Computed values

CoNi5Ga6 (Immm) was studied in r²SCAN, where its field gradient Vzz (Co) equals 0.50 ×10²¹ V/m², its field gradient's asymmetry (Co) equals 0.37, its quadrupole coupling size (Co) equals 5.08 MHz and its highest NQR line (Co) equals 1.07 MHz.

Within r2SCAN+U, AgMo3O6(PO4)2 (P21/m) is found to have a bulk modulus of 65 GPa.

Within LDA, a Sn2Si5(0 0 1) slab (C2/m) (9.2 Å thick hydrogen-passivated film) is found to have a surface ionization energy of 4.68 eV.

Within AM05, TiTaWAg (P4mm) is found to have a volume of 16.5 Å³ per atom.

A neutral Pd-site vacancy (VPd) (site 2 of 2) in Ca5Pd2Ge (Fmmm) (32-atom host supercell) was studied in r²SCAN, where its mean outward shift of the defect site's first shell of neighbours equals 0.027 Å and its largest shift of a host atom equals 0.134 Å.

Within r2SCAN with spin–orbit coupling, n-type conduction in HoBi2O4Cl (P4/mmm) is found to have a highest power factor over relaxation time (300 K) of 2.4 ×10¹⁰ W/(m K² s), a highest power factor over relaxation time (600 K) of 6.6 ×10¹⁰ W/(m K² s) and a highest power factor over relaxation time (900 K) of 12 ×10¹⁰ W/(m K² s).

Within r2SCAN with spin–orbit coupling, GaCrTi3Se8 (R3m) is found to have a magnetic anisotropy constant of 0.0045 MJ/m³ and a magnetic anisotropy energy of 0.0020 meV per magnetic atom.

YCo6Sn6 (P6/mmm) was studied in r²SCAN, where its states at the Fermi level equals 0.60 per eV per atom.

ScZrTaO6 (P42nm) was studied in r²SCAN, where its bulk over shear modulus equals 2.11, its longitudinal sound speed equals 7.47 km/s, its transverse sound speed equals 4.03 km/s, its mean sound speed equals 4.50 km/s, its Debye temperature equals 582 K and its minimum lattice thermal conductivity equals 1.6 W/(m K).

Within r²SCAN, LaAu2Sn2 (P4/nmm) is found to have a nearest neighbours (Au–Sn) of 2.64 Å and a nearest neighbours (La–Sn) of 3.51 Å.

Within MACE-MPA-0 (machine-learned potential), TiVP (Pmmn) (remark: doubtful) is found to have a shear modulus (Hill average) of 113.8 GPa, a Young's modulus (Hill average) of 289.4 GPa, an elastic constant C11 of 296.7 GPa, an elastic constant C12 of 187.2 GPa, an elastic constant C13 of 122.2 GPa and an elastic constant C33 of 456.3 GPa.

Within r²SCAN, Ca2InGaS5 (Cmc21) is found to have an electron mass (along a) of 0.21 m_e, an electron mass (along c) of 0.78 m_e and an electron mass (along b) of 1.4 m_e.

Within r²SCAN, a substitutional Mo impurity at the Si site (MoSi) in diiron silicide (Fe2Si) (P-3m1) (1 of 12 replaced) (remark: doubtful: it includes the strain energy of another functional's geometry) is found to have a substitution energy of 1.46 eV.

Within r2SCAN+rVV10, K2Pd3Se4 (Fddd) is found to have a density of 5.30 g/cm³, an energy above competing phases of -33 meV/atom and a cohesive energy of 3.67 eV/atom.

Electrons in wurtzite ZnSe (P63mc) was studied in r2SCAN with spin–orbit coupling, where its highest power factor over relaxation time (300 K) equals 1.4 ×10¹⁰ W/(m K² s), its highest power factor over relaxation time (600 K) equals 4.0 ×10¹⁰ W/(m K² s) and its highest power factor over relaxation time (900 K) equals 7.1 ×10¹⁰ W/(m K² s).

The (100) surface of YRuZn2 (I4/mmm) (8.0 Å film) was studied in GGA-PBEsol, where its work function equals 3.78 eV.